Computed values

Formula; Symmetry; Theory; SOC-induced valence-band spin splitting [meV]; k-linear spin-splitting coefficient of the valence band [eV Å]; Conduction-band spin splitting Δc [meV]; Coefficient α of the linear-in-k spin splitting in the conduction band [eV Å]
Rb3Tl3PbO8; R-3m, rhombohedral; r2SCAN+SOC; 0.00; 0.00; 0.00; 0.00